K2PrNdSe4 (P2/m) | r2SCAN+rVV10 | enthalpy of formation -2.03 eV atom⁻¹